[r²SCAN+D4] Sb4SiTe7 (P-3m1): net moment per formula unit = 0.00 μB
[r2SCAN] Al1 Ge1 Si8 Ti5 (I41/a): net moment per formula unit = 0.00 μB